Hg2Cd4SeTe5 (P3m1) was studied in GGA-PBEsol, where its volume equals 33 Å³ per atom.
chalcopyrite GaAgS2 (+1.6% biaxial strain in the (100) plane, other dimensions held) was studied in GGA-PBEsol, where its mean electron effective mass equals 0.13 electron masses.
Ni3(PO4)2·8H2O (C2/m) was studied in r²SCAN+U+rVV10, where its nearest neighbours (H–O) equals 0.98 Å, its nearest neighbours (P–O) equals 1.54 Å and its nearest neighbours (Ni–O) equals 2.02 Å.
MnFe2B4 (Immm) was studied in r2SCAN meta-GGA, where its density equals 6.28 g/cm³, its energy above competing phases equals 31 meV/atom, its cohesive energy equals 5.61 eV/atom and its states at Fermi level equals 0.26 per eV per atom.
Within r2SCAN meta-GGA, Au6CrMg (P4/mmm, #123) is found to have a field gradient Vzz (Mg) of -0.05 ×10²¹ V/m², a field gradient's asymmetry (Mg) of 0.00, a quadrupole coupling size (Mg) of 0.245 MHz, a highest NQR line (Mg) of 0.073 MHz, a field gradient Vzz (Cr) of -0.13 ×10²¹ V/m² and a field gradient's asymmetry (Cr) of 0.00.
Within r²SCAN+rVV10, RbFr3S2 (P-4m2, #115) is found to have a mean Bader basin volume (Fr) of 44.2 Å³, a mean Bader basin volume (Rb) of 31.1 Å³ and a mean Bader basin volume (S) of 43.3 Å³.
An I_Te center in Be2MgTe3 (Cc, #9) (site 4a at 0.36 0.4 0.1) was studied in r²SCAN+rVV10 with HSE06 band edges, where its zero phonon line (hole capture at charge 0) equals 2.33 eV, its relaxation energy (hole capture at charge 0) equals 0.83 eV, its mean phonon energy (hole capture at charge 0) equals 29 meV, its lower bound on the Huang Rhys factor (hole capture at charge 0) equals 28.3, its classical barrier to nonradiative capture (hole capture at charge 0) equals 0.67 eV and its emission peak if radiative (hole capture at charge 0) equals 1.50 eV.
Within HSE06 hybrid DFT, Dy on Zn's site in ZnAlAsSe (R3m) (remark: further charges may be stable; 4f levels left out) is found to have a transition level above valence band (+1/-1) of 2.32 eV and a transition level below conduction band (+1/-1) of 0.10 eV.
Within r2SCAN meta-GGA, PdHf3C (Cmcm, #63) is found to have a width of hyperbolic range of 0.00 eV and a mean interband ε2 from 800 to 2500 nm of 39.
Within r2SCAN meta-GGA, In2Pt2Sr (I4/mmm, #139) is found to have a formation energy of -0.8 eV per atom.
Within DFT-LDA, MnLiTl2H6 (P-3m1, #164) (remark: without LO-TO splitting) is found to have a highest zone-center phonon frequency of 1651 cm⁻¹.
MgHfO3 (R3c) was studied in r2SCAN meta-GGA, where its largest longitudinal e equals 0.45 C/m², its largest longitudinal d equals 3.1 pC/N, its largest shear d equals 7.4 pC/N, its size of hydrostatic d equals 3.2 pC/N, its largest longitudinal g equals 21.1 mV m/N and its largest thickness coupling k2 equals 0.4 %.
Within r²SCAN+rVV10, ReO2F3 (P21/c, #14) is found to have a bulk modulus of 20 GPa.
InScTe3 (Cmc21, #36) was studied in rVV10, where its formation energy equals -0.7 eV per atom.
PdCoY2C (P4/mmm, #123) was studied in r2SCAN meta-GGA (remark: metallic, and in good metals electrons carry most of the heat), where its electronic thermal conductivity by Wiedemann Franz at 300 K equals 59 W/(m K), its bulk over shear modulus equals 2.04, its longitudinal sound speed equals 5.37 km/s, its transverse sound speed equals 2.92 km/s, its mean sound speed equals 3.26 km/s, its Debye temperature equals 372 K and its minimum lattice thermal conductivity equals 0.92 W/(m K).
the brownmillerite Ba2In2O5 (100)/tetragonal GeO2 (110) interface was studied in r²SCAN+rVV10, where its shortest distance across equals 1.79 Å.
AlBe2SbTe2 (Cmc21, #36) was studied in r²SCAN+rVV10, where its bulk modulus equals 58 GPa.
Al7FeBi4O18 (P2, #3) was studied in r²SCAN+U (remark: without LO-TO splitting), where its highest zone-center phonon frequency equals 929 cm⁻¹.
Within r2SCAN meta-GGA, Au2Mg9Ba (I41/amd, #141) is found to have a states at Fermi level with spin-orbit coupling of 0.47 per eV per atom.
Within r2SCAN meta-GGA, Cu4Ti3Ge4 (Immm, #71) is found to have a resistivity times mean free path along worst axis of 29.8 ×10⁻¹⁶ Ω m² and a spin polarisation of current of -21 %.
Interstitial C in Zr8C4O (P-4m2) was studied in r2SCAN meta-GGA, where its binding energy of one added C atom equals 2.51 eV, its volume that one added C atom takes up equals 1.2 Å³ and its change of the cell's net moment with one C atom added equals 0.00 μB.
BaMnP2O7 (P-1) was studied in r²SCAN+U and HSE06, where its electronic permittivity equals 2.79, its ionic permittivity equals 6.13, its refractive index equals 1.67, its birefringence equals 0.025, its reflectance below the gap equals 0.063 and its electronic polarisability equals 13.1 Å³ per formula unit.
AlK2RbSb2 (Ibam, #72) was studied in r²SCAN+rVV10 shifted to the HSE06 gap, where its refractive index at 589 nm (along a) equals 3.31, its refractive index at 589 nm (along b) equals 3.04 and its refractive index at 589 nm (along c) equals 3.28.
Within r²SCAN+rVV10 with HSE06 band edges, an As_S center in Tl3SbS3 (R3m, #160) (in the growth that favours it most) (remark: further charges may be stable) is found to have a formation energy with Fermi level at valence band top (charge +3) of 0.55 eV, a formation energy with Fermi level at valence band top (charge +2) of 0.05 eV, a formation energy with Fermi level at valence band top (charge +1) of 0.35 eV, a formation energy with Fermi level at valence band top (charge 0) of 1.17 eV and a formation energy with Fermi level at valence band top (charge -1) of 1.90 eV.
Ni7Ge (Fm-3m, #225) (+1.2% biaxial strain in the (001) plane) was studied in r²SCAN+rVV10, where its density of states within about 0.2 eV of the Fermi level equals 0.889 states/eV per atom, its spin polarisation near the Fermi level equals -61.94 %, its largest spin moment on one atom equals 0.853 μB, its energy relative to the unstrained cell equals 2.562 meV/atom and its mean in-plane stress, positive in tension equals 3.120 GPa.
Y3InO6 (Cmc21) was studied in r2SCAN meta-GGA, where its energy above hull equals 57 meV/atom, its cohesive energy equals 6.49 eV/atom and its density equals 5.76 g/cm³.
Al2CaO4 (P63, #173) (at 300 K) was studied in r2SCAN meta-GGA, where its lattice thermal conductivity equals 2.5 W/(m K), its isotopically pure lattice thermal conductivity equals 2.5 W/(m K), its lattice thermal conductivity in 100 nm grains equals 2.2 W/(m K), its lattice thermal diffusivity equals 1.1 mm²/s, its isochoric heat capacity equals 2.23 MJ/(m³ K) and its heat capacity weighted anharmonic linewidth percent of frequency equals 2.3.
Within r2SCAN meta-GGA, Pt8B2P (C2/m, #12) is found to have a theoretical band gap with spin-orbit coupling of 0.00 eV.
Within r2SCAN meta-GGA, ZrNb4Mo (C2/m) is found to have an elastic constant (C11) of 230 GPa, an elastic constant (C12) of 144 GPa, an elastic constant (C13) of 127 GPa, an elastic constant (C22) of 212 GPa, an elastic constant (C23) of 143 GPa and an elastic constant (C33) of 215 GPa.
Rh2MnTe4 (Fd-3m, #227) was studied in r²SCAN+rVV10, where its volume equals 25 Å³ per atom.
amorphous Si64H27N9 at 2.388 g/cm³ was studied in r²SCAN+rVV10 (remark: a learned potential made the glass), where its harmonic heat capacity (100 K) equals 0.297 J/(g K), its harmonic heat capacity (150 K) equals 0.468 J/(g K), its harmonic heat capacity (200 K) equals 0.611 J/(g K), its harmonic heat capacity (250 K) equals 0.724 J/(g K), its harmonic heat capacity (300 K) equals 0.811 J/(g K) and its harmonic heat capacity (400 K) equals 0.930 J/(g K).
Within r2SCAN meta-GGA, GaRb3O3 (C2/m, #12) (at 300 K) is found to have a frequency below which heat is carried in 100 nm grains (50%) of 43 cm-1 and a frequency below which heat is carried in 100 nm grains (90%) of 312 cm-1.